Q: What does r2SCAN with HSE06 band edges give for Dy_Sr in SrZnO2 (strontium zinc oxide) (Pnma, #62) (in the growth environment that most promotes this defect)?
A: The ΔEf(q = +1) with the Fermi energy at the VBM is -1.86 eV and the ΔEf(q = 0) with the Fermi energy at the VBM is 1.95 eV.

Task: estimate the r2SCAN with HSE06 band edges result for Pb_Bi in orthorhombic calcium bismuth tantalate (in the growth environment that most promotes this defect).
Answer: ΔEf(q = 0) with the Fermi energy at the VBM 1.21 eV and ΔEf(q = -1) with the Fermi energy at the VBM 2.32 eV

Q: What does r2SCAN with HSE06 band edges give for Te_i in γ-tellurium dioxide (in the growth environment that most promotes this defect)?
A: The ΔEf(q = -2) with the Fermi energy at the VBM is 9.25 eV.

Q: What does r2SCAN with HSE06 band edges give for Ga_i in Ga3AlP4 (I-42m, #121) (in the growth environment that most promotes this defect)?
A: The ΔEf(q = +2) with the Fermi energy at the VBM is 1.58 eV, the ΔEf(q = +1) with the Fermi energy at the VBM is 2.14 eV and the ΔEf(q = 0) with the Fermi energy at the VBM is 4.38 eV.

Task: estimate the r2SCAN with HSE06 band edges result for Sn_Ca in CaSnF6 (R-3, #148) (in the growth environment that most promotes this defect) (remark: further charges may be stable).
Answer: ΔEf(q = +2) with the Fermi energy at the VBM -8.61 eV, ΔEf(q = +1) with the Fermi energy at the VBM -3.97 eV and ΔEf(q = 0) with the Fermi energy at the VBM 0.26 eV

Task: estimate the r2SCAN with HSE06 band edges result for Mg_Na in NaW2O5(AsO4) (P212121, #19) (in the growth environment that most promotes this defect) (remark: further charges may be stable).
Answer: ΔEf(q = +1) with the Fermi energy at the VBM -1.27 eV

Task: estimate the r2SCAN+rVV10 with HSE06 band edges result for Br_Se in Mg2TeSe (I-42d, #122) (in the growth environment that most promotes this defect).
Answer: ΔEf(q = +1) with the Fermi energy at the VBM -1.64 eV, ΔEf(q = 0) with the Fermi energy at the VBM 1.51 eV and ΔEf(q = -1) with the Fermi energy at the VBM 4.81 eV

Q: What does r2SCAN with HSE06 band edges give for N_O in BaLa2PtO5 (P4/mbm, #127) (lattice site 8k, frac. coords. 0.36 0.86 0.25, growth environment most conducive to this defect)?
A: The ΔEf(q = +1) with the Fermi energy at the VBM is 1.98 eV, the ΔEf(q = 0) with the Fermi energy at the VBM is 3.03 eV and the ΔEf(q = -1) with the Fermi energy at the VBM is 4.44 eV.

Task: estimate the r2SCAN+rVV10 with HSE06 band edges result for Va_P in Ba2In5P5 (Pnma, #62) (Wyckoff position 4c at (0.38, 0.25, 0.51), growth conditions giving the defect its lowest formation energy).
Answer: ΔEf(q = +1) with the Fermi energy at the VBM 1.36 eV

Task: estimate the r2SCAN with HSE06 band edges result for C_i in Al5C3N (P63/mmc, #194) (in the growth environment that most promotes this defect).
Answer: ΔEf(q = +1) with the Fermi energy at the VBM 2.29 eV, ΔEf(q = 0) with the Fermi energy at the VBM 3.36 eV, ΔEf(q = -1) with the Fermi energy at the VBM 4.95 eV and ΔEf(q = -2) with the Fermi energy at the VBM 6.64 eV

Q: What does r2SCAN with HSE06 band edges give for Ho_Y in YSc2N3 (P-3m1, #164) (in the growth environment that most promotes this defect)?
A: The ΔEf(q = 0) with the Fermi energy at the VBM is 0.01 eV.

Task: estimate the r2SCAN with HSE06 band edges result for P on Si's site in chalcopyrite ZnSiAs2 (I-42d) (in the growth that favours it most).
Answer: ΔEf(q = +1) with the Fermi energy at the VBM 0.30 eV, ΔEf(q = 0) with the Fermi energy at the VBM 1.53 eV, ΔEf(q = -1) with the Fermi energy at the VBM 2.98 eV, ΔEf(q = -2) with the Fermi energy at the VBM 4.98 eV and ΔEf(q = -3) with the Fermi energy at the VBM 7.15 eV